{"formula": "CsK(ClO4)2", "sg": "R-3m", "xc": "r2SCANh, of the electrons alone, at long wavelengths", "refractive index anisotropy (Δn)": 0.005, "optical refractive index": 1.466}
{"formula": "MgZnSiO4", "sg": "Pnma", "xc": "r2SCAN, of the electrons alone, at long wavelengths", "refractive index anisotropy (Δn)": 0.082, "optical refractive index": 1.743}
{"formula": "Mn2InCr3Se8", "sg": "R-3m", "xc": "HSE06, on the structure from r2SCAN, of the electrons alone, at long wavelengths", "refractive index anisotropy (Δn)": 0.075, "optical refractive index": 2.916}
{"formula": "Rb3LuGe2O7", "sg": "P63/mmc", "xc": "r2SCANh, of the electrons alone, at long wavelengths", "refractive index anisotropy (Δn)": 0.006, "optical refractive index": 1.683}
{"formula": "spinel silver orthomolybdate", "xc": "r2SCAN, of the electrons alone, at long wavelengths", "refractive index anisotropy (Δn)": 0.000, "optical refractive index": 2.193}
{"formula": "Tl2Pb2ZrO5", "sg": "C2/m", "xc": "r2SCANh, of the electrons alone, at long wavelengths", "refractive index anisotropy (Δn)": 0.169, "optical refractive index": 2.597}
{"formula": "Cs7Li4TlTa4O16", "sg": "P1", "xc": "r2SCANh, of the electrons alone, at long wavelengths", "refractive index anisotropy (Δn)": 0.020, "optical refractive index": 1.700}
{"formula": "AgBTe2", "sg": "I-42d", "xc": "HSE06+D3, of the electrons alone, at long wavelengths", "refractive index anisotropy (Δn)": 0.130, "optical refractive index": 3.053}
{"formula": "triclinic tungstia", "sg": "P-1", "xc": "r2SCAN, of the electrons alone, at long wavelengths", "refractive index anisotropy (Δn)": 0.281, "optical refractive index": 2.302, "experiment": "WO3 (P21/c): size of the birefringence 0.42 (single crystal, 298 K, maximum birefringence, modified Chaulnes method), refractive index 2.5 (single crystal, 298 K, mean of principal indices, modified Chaulnes method)"}
{"formula": "Ba2TiTa2O6(BO3)2", "sg": "R-3", "xc": "r2SCANh, of the electrons alone, at long wavelengths", "refractive index anisotropy (Δn)": 0.229, "optical refractive index": 1.922}
{"formula": "disodium ditungstate", "sg": "Cmce", "xc": "r2SCAN, of the electrons alone, at long wavelengths", "refractive index anisotropy (Δn)": 0.200, "optical refractive index": 1.759}
{"formula": "BaY2Si3O10", "sg": "P21/m", "xc": "PBE0, of the electrons alone, at long wavelengths", "refractive index anisotropy (Δn)": 0.023, "optical refractive index": 1.713}